At the r²SCAN+rVV10 level, amorphous 50ZrO$_2$–25PbO–25TiO$_2$ (mol%) (remark: a learned potential made the glass) shows an electronic contribution to the dielectric constant of 4.80 and a total static dielectric constant of 25.2. At the r²SCAN+rVV10 level, amorphous Si56Ba34B10 oxynitride with 25% N (remark: a learned potential made the glass) shows an electronic contribution to the dielectric constant of 2.97 and a total static dielectric constant of 9.57. According to r²SCAN+rVV10, amorphous 39GeO$_2$–37BaO–24SiO$_2$ (mol%) (remark: a learned potential made the glass) has an electronic contribution to the dielectric constant of 2.89 and a total static dielectric constant of 9.74. According to r²SCAN+rVV10, amorphous 65.3In$_2$O$_3$–21.5WO$_3$–13.2SiO$_2$ (mol%) (remark: a learned potential made the glass) has an electronic contribution to the dielectric constant of 4.11 and a total static dielectric constant of 13.9. At the r²SCAN+rVV10 level, a-Si$_{0.78}$La$_{0.16}$B$_{0.06}$O$_{0.868}$N$_{0.682}$ (remark: a learned potential made the glass) shows an electronic contribution to the dielectric constant of 3.37 and a total static dielectric constant of 9.23. According to r²SCAN+rVV10, amorphous Ta72Ba28 oxide (remark: a learned potential made the glass) has an electronic contribution to the dielectric constant of 3.88 and a total static dielectric constant of 16.9. At the r²SCAN+rVV10 level, amorphous Si25Ge22Te53 (remark: a learned potential made the glass) shows an electronic contribution to the dielectric constant of 11.5 and a total static dielectric constant of 16.6. At the r²SCAN+rVV10 level, amorphous 69ZnO–8.6Ga$_2$O$_3$–16.1SnO$_2$–6.3In$_2$O$_3$ (mol%) (remark: a learned potential made the glass) shows an electronic contribution to the dielectric constant of 4.21 and a total static dielectric constant of 13.3. At the r²SCAN+rVV10 level, amorphous Ge32Se28Te21S19 (remark: a learned potential made the glass) shows an electronic contribution to the dielectric constant of 7.60 and a total static dielectric constant of 11.5. At the r²SCAN+rVV10 level, amorphous 48SnO$_2$–37ZnO–15GeO$_2$ (mol%) (remark: a learned potential made the glass) shows an electronic contribution to the dielectric constant of 4.14 and a total static dielectric constant of 16.4. According to r²SCAN+rVV10, amorphous 29.9Al$_2$O$_3$–49.4BaO–20.8HfO$_2$ (mol%) (remark: a learned potential made the glass) has an electronic contribution to the dielectric constant of 3.16 and a total static dielectric constant of 12.6. According to r²SCAN+rVV10, a-Ge$_{30}$Te$_{26}$S$_{24}$Se$_{20}$ (remark: a learned potential made the glass) has an electronic contribution to the dielectric constant of 7.90 and a total static dielectric constant of 12.3. At the r²SCAN+rVV10 level, amorphous Al65Si35 oxynitride with 20% N (remark: a learned potential made the glass) shows an electronic contribution to the dielectric constant of 2.95 and a total static dielectric constant of 8.07. At the r²SCAN+rVV10 level, amorphous Si70Sr24Al6 oxynitride with 68% N (remark: a learned potential made the glass) shows an electronic contribution to the dielectric constant of 3.49 and a total static dielectric constant of 9.37. According to r²SCAN+rVV10, amorphous 60HfO$_2$–23MgO–12TiO$_2$–5SiO$_2$ (mol%) (remark: a learned potential made the glass) has an electronic contribution to the dielectric constant of 4.12 and a total static dielectric constant of 18.5. At the r²SCAN+rVV10 level, amorphous 66.7SiO$_2$–30B$_2$O$_3$–3.3P$_2$O$_5$ (mol%) (remark: a learned potential made the glass; the cells have voids) shows an electronic contribution to the dielectric constant of 2.11 and a total static dielectric constant of 3.55.